Task: estimate the PBEsol result for Ag2CdSiS2Se2 (Fmm2, no. 42).
Answer: cell volume V 742.7 Å³, number of formula units Z 4 and volume per atom 23.21 Å³

Q: What does PBEsol give for GaScAl2N4 (Cm)?
A: The cell volume V is 149.3 Å³, the number of formula units Z is 2 and the volume per atom is 9.334 Å³.

Task: estimate the r²SCAN result for Ca2Be2AsP3 (Pm).
Answer: cell volume V 141.1 Å³, number of formula units Z 1 and volume per atom 17.64 Å³

Task: estimate the r²SCAN+rVV10 result for Ga3Te2 (P-3m1).
Answer: cell volume V (20 atoms) 565.6 Å³

Q: What does PET-OMat-S (machine-learned potential) give for Ti3Rh4Pd (P4/mmm)?
A: The cell volume V (8 atoms) is 119.3 Å³.

Task: estimate the HISS result for In3AlP4 (R3m, no. 160).
Answer: cell volume V (hexagonal axes) 574.0 Å³, number of formula units Z 3 and volume per atom 23.92 Å³

Task: estimate the BEEF-vdW result for iodine(I) chloride (P21/c, no. 14).
Answer: cell volume V 668.2 Å³ and number of atoms in the cell 16

Task: estimate the PBE result for BaLa3O4Cl4 (P4mm).
Answer: cell volume V (Z = 1) 250.1 Å³

Task: estimate the r²SCAN result for La2Al (P63/mmc, no. 194).
Answer: cell volume V (6 atoms) 183.4 Å³ and volume per atom 30.57 Å³

Task: estimate the r²SCAN result for Hf3SnSe8 (P2).
Answer: cell volume V (12 atoms) 305.7 Å³

Task: estimate the LDA result for Ge3SSe2Te3 (P3m1, no. 156).
Answer: cell volume V (9 atoms) 210.3 Å³

Task: estimate the PBE+D3(BJ) result for Zn2CdPb (F-43m, no. 216).
Answer: cell volume V (Z = 4) 341.7 Å³ and volume per atom 21.35 Å³

Q: What does rev-vdW-DF2 give for copper monoxide (Cmce, no. 64)?
A: The cell volume V is 164.5 Å³ and the number of formula units Z is 8.

Q: What does PBE+D3 give for Y5Pb3 (P63/mcm, no. 193)?
A: The cell volume V (16 atoms) is 456.8 Å³ and the volume per atom is 28.55 Å³.

Task: estimate the r²SCAN result for Sc2TiO2S2 (P63/mmc, no. 194).
Answer: cell volume V 197.3 Å³ and number of atoms in the cell 14

Q: What does PET-MAD-S 1.6 (machine-learned potential) give for NbSi4C5 (R3m, no. 160)?
A: The cell volume V (hexagonal axes) is 333.0 Å³ and the number of atoms in the cell is 30.

Task: estimate the PBEsol+D4+SOC result for FrRb3Br4 (Cmmm).
Answer: cell volume V 661.2 Å³ and number of formula units Z 2

Task: estimate the PET-OMat-S (machine-learned potential) result for Sn7C (Pmm2, no. 25).
Answer: cell volume V (Z = 1) 244.9 Å³

Q: What does r²SCAN+rVV10 give for Ba2GaAsP (Pmmn, no. 59)?
A: The cell volume V is 302.5 Å³ and the number of atoms in the cell is 10.

Q: What does r²SCANh give for NaAsS2 (P21/c, no. 14)?
A: The cell volume V (16 atoms) is 377.8 Å³.

Task: estimate the PET-OMat-S (machine-learned potential) result for Ti3Se4 (C2/m, no. 12).
Answer: cell volume V 277.7 Å³ and number of formula units Z 2

Q: What does PBE give for Sn3In (Pm-3m)?
A: The cell volume V is 111.8 Å³ and the number of atoms in the cell is 4.

Q: What does HSE06 give for LaAuN (P4/nmm)?
A: The cell volume V is 109.9 Å³ and the number of atoms in the cell is 6.

Q: What does r²SCAN+SOC give for Lu2S2Te (Immm, no. 71)?
A: The cell volume V (10 atoms) is 280.9 Å³.